First-principles data

1. InGaNAs (space group P3m1): GGA-PBE volume of the unit cell 78.71 Å³, number of atoms in the cell 4
2. CsRbPdBr3Cl3 (space group C2): PET-OMAD-S+D3(BJ) (machine-learned potential) volume of the conventional unit cell 491.2 Å³, number of atoms in the cell 18
3. ZrSn2PtSe8 (space group P2/m): PET-OMat-S+D3(BJ) (machine-learned potential) unit cell volume 293.0 Å³, number of formula units Z 1
4. LaScO3 (space group P-6m2): HSE06 hybrid DFT unit cell volume 92.61 Å³, number of atoms in the cell 5
5. Sr2Rh4NiSb3 (space group P-4m2): GGA-PBEsol unit cell volume (10 atoms) 202.6 Å³
6. Cu2InGaO4 (space group R-3m): PET-OMat-S+D3(BJ) (machine-learned potential) volume of the conventional unit cell (hexagonal axes) 300.0 Å³, number of atoms in the cell 24
7. RbAu3Tl4 (space group P4/mmm): r2SCAN meta-GGA cell volume V 228.0 Å³, number of atoms in the cell 8, volume per atom 28.50 Å³
8. NiSi2 (space group Fm-3m): LAK unit-cell volume (12 atoms) 159.2 Å³
9. Cd2SnGeP4 (space group I-4): r2SCAN meta-GGA unit cell volume 383.5 Å³, number of formula units Z 2
10. BaTiS3 (space group R3m): DFT-LDA volume of the conventional unit cell (hexagonal axes, 15 atoms) 316.6 Å³, volume per atom 21.11 Å³
11. HfSn (space group P213): r2SCAN meta-GGA unit-cell volume (8 atoms) 179.6 Å³
12. HfPd12Cu6 (space group R-3): r2SCAN meta-GGA volume of the unit cell (hexagonal axes) 808.8 Å³, number of formula units Z 3
13. Y2Zn2Te (space group P-6m2): r²SCAN+rVV10 unit cell volume 120.4 Å³, number of formula units Z 1
14. Mg3Y (space group Pm-3m): WC volume of the conventional unit cell 99.28 Å³, number of atoms in the cell 4
15. Rb3AuTe (space group Cmcm): r²SCAN+rVV10 volume of the conventional unit cell 861.4 Å³, number of formula units Z 4
16. CuSn3O4 (space group Pmm2): r²SCAN+rVV10 unit cell volume 134.4 Å³, number of atoms in the cell 8
17. Rb2KPOS3 (space group Cm): r2SCAN meta-GGA cell volume V (Z = 2) 427.7 Å³
18. GaInO3 (space group R-3): GGA-PBEsol volume of the conventional unit cell (hexagonal axes) 333.7 Å³, number of atoms in the cell 30
19. ordered Mg0.375Zn0.625O (space group C2): MACE-MPA-0 (machine-learned potential) cell volume V 411.9 Å³, number of atoms in the cell 32, volume per atom 12.87 Å³
20. Th3SeS2 (space group P-3m1): DFT-LDA unit-cell volume 138.8 Å³, number of formula units Z 1
21. RbPb (space group I41/acd): r²SCAN+rVV10 unit cell volume (64 atoms) 2723 Å³, volume per atom 42.55 Å³
22. SrCa2MoN4 (space group Pmn21): N12 unit cell volume (Z = 2) 272.4 Å³
23. CuAuSn (space group F-43m): r²SCAN-L volume of the unit cell 234.2 Å³, number of atoms in the cell 12
24. C12H18Dy2N2NiO20 (space group P-1): r²SCAN+U+rVV10 cell volume V 572.0 Å³, number of atoms in the cell 55, volume per atom 10.40 Å³
25. LiAgF2 (space group I-42d): GGA-PBE volume of the conventional unit cell (Z = 4) 223.0 Å³
26. La4AlSbSe2 (space group P2/m): GGA-PBEsol volume of the conventional unit cell 239.5 Å³, number of formula units Z 1, volume per atom 29.93 Å³
27. Ta2AuMg (space group Pmmm): MACE-MPA-0 (machine-learned potential) cell volume 71.27 Å³, number of atoms in the cell 4
28. MgB4 (space group Pnma): BLYP unit-cell volume (Z = 4) 182.0 Å³
29. In2AsSb (space group P-4m2): PET-OMAD-S+D3(BJ) (machine-learned potential) unit cell volume 121.1 Å³, number of formula units Z 1
30. Pb2InO3F (space group P4/nmm): HSE06 hybrid DFT volume of the unit cell (Z = 2) 226.7 Å³
31. C8H6CrO4 (space group P-1): rVV10 unit cell volume (Z = 2) 423.0 Å³, volume per atom 11.13 Å³
32. Sr2Rh2Al (space group C2/c): r2SCAN meta-GGA volume of the unit cell 463.0 Å³, number of formula units Z 4, volume per atom 23.15 Å³